Computed values

Within r²SCAN, BaCu3Si (space group P4/nmm) is found to have a modulus of rigidity (G) of 27.5 GPa, an elastic modulus of 72.6 GPa, a Poisson's ratio ν of 0.32, a crystal density of 6.22 g/cm³, a hydrostatic bulk modulus of 66.4 GPa and a universal anisotropy of 1.7.

Ga₃Au₄La₂Ge (space group P-4m2, no. 115) was studied in r²SCAN, where its modulus of rigidity (G) equals 32.2 GPa, its elastic modulus equals 87.3 GPa, its Poisson's ratio ν equals 0.36, its crystal density equals 10.7 g/cm³, its hydrostatic bulk modulus equals 101 GPa and its universal anisotropy equals 0.49.

Within r²SCAN, AlScZnS₄ (space group Imma, no. 74) is found to have a modulus of rigidity (G) of 40.5 GPa, an elastic modulus of 105 GPa, a Poisson's ratio ν of 0.30, a crystal density of 3.26 g/cm³, a hydrostatic bulk modulus of 86.4 GPa and a universal anisotropy of 0.64.

Within r²SCAN, MoV₇Ag₈F₄₈ (space group P-1, no. 2) is found to have a modulus of rigidity (G) of 7 GPa and an elastic modulus of 18 GPa.

Within r²SCAN, GaV₂C (space group R-3m, no. 166) is found to have a modulus of rigidity (G) of 97.2 GPa, an elastic modulus of 244 GPa, a Poisson's ratio ν of 0.26, a crystal density of 6.38 g/cm³, a hydrostatic bulk modulus of 167 GPa and a universal anisotropy of 0.39. Measurements on GaV2C (P63/mmc) find a density of 6.39 g/cm³ (theoretical density from lattice parameters).

TiSnP₂O₈ (space group P2₁/m, no. 11) was studied in r2SCAN+rVV10, where its modulus of rigidity (G) equals 26.5 GPa, its elastic modulus equals 68.8 GPa, its Poisson's ratio ν equals 0.30, its crystal density equals 3.77 g/cm³, its hydrostatic bulk modulus equals 47.7 GPa and its universal anisotropy equals 3.3.

Within r²SCAN, NiV2O6 (space group P-1) is found to have a modulus of rigidity (G) of 64 GPa and an elastic modulus of 162 GPa.

Within r²SCAN, CoNaH₄ (space group Cmcm, no. 63) is found to have a modulus of rigidity (G) of 32 GPa and an elastic modulus of 78 GPa.

Ag₂La₂O₂TeS (space group P4mm, no. 99) was studied in r²SCAN, where its modulus of rigidity (G) equals 35.1 GPa, its elastic modulus equals 90.8 GPa, its Poisson's ratio ν equals 0.29, its crystal density equals 6.91 g/cm³, its hydrostatic bulk modulus equals 71.3 GPa and its universal anisotropy equals 0.36.

ScCa₂Sr₆O₉ (space group P-31m, no. 162) was studied in r²SCAN, where its modulus of rigidity (G) equals 67 GPa and its elastic modulus equals 167 GPa.

Within r²SCAN, ordered NiGe₀.₂₅Si₀.₇₅ (space group P2₁/m, no. 11) is found to have a modulus of rigidity (G) of 84 GPa and an elastic modulus of 218 GPa.

CoNb₃ (space group Pm-3n, no. 223) was studied in r²SCAN, where its modulus of rigidity (G) equals 82 GPa and its elastic modulus equals 214 GPa.

CuPt₂Sc (space group P4/mmm, no. 123) was studied in r²SCAN, where its modulus of rigidity (G) equals 77.8 GPa, its elastic modulus equals 205 GPa, its Poisson's ratio ν equals 0.32, its crystal density equals 13.7 g/cm³, its hydrostatic bulk modulus equals 186 GPa and its universal anisotropy equals 0.30.

Within r²SCAN, Mn₂MgB₄ (space group Immm, no. 71) is found to have a modulus of rigidity (G) of 174 GPa and an elastic modulus of 390 GPa.

Ti₇Sr₂O₁₆ (space group R-3, no. 148) was studied in r²SCAN, where its modulus of rigidity (G) equals 92.0 GPa, its elastic modulus equals 240 GPa, its Poisson's ratio ν equals 0.31, its crystal density equals 4.74 g/cm³, its hydrostatic bulk modulus equals 207 GPa and its universal anisotropy equals 0.73.

Within r2SCAN+rVV10, Mn3CrSe6 (space group R-3) is found to have a modulus of rigidity (G) of 28 GPa and an elastic modulus of 71 GPa.